Q: What does DFT (r2SCAN) give for PbMg(CO3)2 in R-3?
A: The mean Bader basin volume V$_{Bader}$ of Pb is 21.0 Å^3, the mean Bader basin volume V$_{Bader}$ of Mg is 4.6 Å^3, the mean Bader basin volume V$_{Bader}$ of C is 3.1 Å^3 and the mean Bader basin volume V$_{Bader}$ of O is 14.1 Å^3.

Q: What does r²SCAN+rVV10 give for K$_3$Tl$_2$AgCl$_6$ in C2/m?
A: The mean Bader basin volume V$_{Bader}$ of K is 21.0 Å^3, the mean Bader basin volume V$_{Bader}$ of Tl is 31.6 Å^3, the mean Bader basin volume V$_{Bader}$ of Ag is 21.6 Å^3 and the mean Bader basin volume V$_{Bader}$ of Cl is 33.6 Å^3.